Sr2Ru2GeN [Immm]
functional: r²SCAN
cell volume V: 252.2 Å³
number of atoms in the cell: 12

MnGeO3(SO4) [P-3, No. 147]
functional: r2SCAN+rVV10
cell volume V: 209.8 Å³
number of atoms in the cell: 20
volume per atom: 10.49 Å³

CaZn2P2 [P-3m1, No. 164]
functional: PET-MAD-S 1.6 (machine-learned potential)
cell volume V (5 atoms): 95.21 Å³
volume per atom: 19.04 Å³

Al2SiO5 [Pnnm]
functional: HSE06
cell volume V: 341.8 Å³
number of atoms in the cell: 32

MoAsP [Pmn21, No. 31]
functional: HSE12s
cell volume V (Z = 2): 102.7 Å³

Cs3RbSe2 [Pmc21, No. 26]
functional: r2SCAN+rVV10
cell volume V: 497.8 Å³
number of formula units Z: 2

Ba2NiIr [R3m, No. 160]
functional: r2SCAN+rVV10
cell volume V (hexagonal axes, 12 atoms): 396.4 Å³

Ag2In2Si [Cm, No. 8]
functional: PBEsol
cell volume V (10 atoms): 194.8 Å³
volume per atom: 19.48 Å³

BaSrLa2Pt8 [Immm, No. 71]
functional: HSE06
cell volume V (24 atoms): 576.0 Å³

Ni2Al5 [R-3m, No. 166]
functional: PET-OMat-S (machine-learned potential)
cell volume V (hexagonal axes, Z = 3): 297.7 Å³
volume per atom: 14.18 Å³

Ni7Pt [Fm-3m, No. 225]
functional: r²SCAN
cell volume V: 361.0 Å³
number of atoms in the cell: 32

MgBe5NiO8 [Immm, No. 71]
functional: HSE06
cell volume V (Z = 2): 212.1 Å³
volume per atom: 7.069 Å³

defect chalcopyrite zinc indium selenide
functional: r2SCAN+rVV10
cell volume V (14 atoms): 375.1 Å³

Ge2Mg2S3Te [Cm, No. 8]
functional: PET-MAD-S 1.6 (machine-learned potential)
cell volume V: 348.2 Å³
number of formula units Z: 2

Co2Pt3Ni2 [R3m, No. 160]
functional: EAM (force field)
cell volume V (hexagonal axes, 21 atoms): 267.6 Å³
volume per atom: 12.74 Å³

MnRhP [P-62m, No. 189]
functional: PBEsol
cell volume V: 114.7 Å³
number of formula units Z: 3

Zn8SeTe7 [Fmm2]
functional: MACE-MPA-0 (machine-learned potential)
cell volume V: 1857 Å³
number of formula units Z: 4

MgAuZn2 [I4/mmm, No. 139]
functional: r²SCAN
cell volume V: 125.3 Å³
number of formula units Z: 2

CaNi2Al2 [Fmmm, No. 69]
functional: PBEsol
cell volume V: 325.9 Å³
number of formula units Z: 4

MnFe3 [Pmm2]
functional: MEAM (force field)
cell volume V (4 atoms): 47.56 Å³

Sc4PtCdAlGa [R3m, No. 160]
functional: MACE-MPA-0 (machine-learned potential)
cell volume V (hexagonal axes, 24 atoms): 473.0 Å³
volume per atom: 19.71 Å³

Mg2ScCu [F-43m]
functional: MACE-MPA-0 (machine-learned potential)
cell volume V: 303.8 Å³
number of formula units Z: 4

Zr2Sn3S10 [P-3m1]
functional: HSE06+D3(BJ)
cell volume V: 323.5 Å³
number of atoms in the cell: 15

Be2PH [Cmcm, No. 63]
functional: r²SCAN
cell volume V (Z = 4): 196.8 Å³
volume per atom: 12.30 Å³

Co3Cu2Al2 [R3m, No. 160]
functional: MACE-MPA-0 (machine-learned potential)
cell volume V (hexagonal axes): 262.5 Å³
number of atoms in the cell: 21

Gd2TaNbO8 [P2, No. 3]
functional: SevenNet-l3i5 (machine-learned potential)
cell volume V: 155.7 Å³
number of formula units Z: 1
volume per atom: 12.98 Å³

hcp lanthanum
functional: SevenNet-l3i5 (machine-learned potential)
cell volume V (2 atoms): 74.63 Å³

cubic Y2O3 [Ia-3]
functional: HSE06
cell volume V (Z = 16): 1186 Å³
volume per atom: 14.83 Å³

CuZn2Al [P4mm]
functional: PBEsol
cell volume V (4 atoms): 54.88 Å³
volume per atom: 13.72 Å³

TiV5Mn4 [P4/mmm, No. 123]
functional: PBEsol
cell volume V (10 atoms): 120.1 Å³

BaVS3 [Cmmm]
functional: PBE
cell volume V (20 atoms): 433.6 Å³

Sn3Si5C4 [Pm, No. 6]
functional: PET-MAD-S 1.6 (machine-learned potential)
cell volume V: 193.1 Å³
number of atoms in the cell: 12